MACE-MPA-0 (machine-learned potential) run on GeSi2O6 [C2] finished: cell volume V (Z = 2) = 244.8 Å³
PBEsol run on SnInAu2 [Pmn21] finished: cell volume V = 170.0 Å³, number of atoms in the cell = 8
r2SCAN run on CuMgAgSe2 [P2/c] finished: volume of the unit cell (10 atoms) = 222.7 Å³, volume per atom = 22.27 Å³
r²SCAN+rVV10 run on SrI2·6H2O [P321] finished: volume of the unit cell = 263.8 Å³, number of formula units Z = 1, volume per atom = 12.56 Å³
PBE+U run on Ba3CrTaO7 [I4mm] finished: unit-cell volume = 362.4 Å³, number of formula units Z = 2
EAM (force field) run on elemental silver finished: volume of the conventional unit cell = 68.40 Å³, number of atoms in the cell = 4, volume per atom = 17.10 Å³
r2SCAN run on hexagonal vanadium disilicide finished: cell volume V (9 atoms) = 112.4 Å³
GFN1-xTB (tight binding) run on TaMo2TiS8 [P-6m2] (remark: doubtful: it relaxed to a cell whose proportions differ from the given one's by over 8%) finished: conventional cell volume = 209.5 Å³, number of formula units Z = 1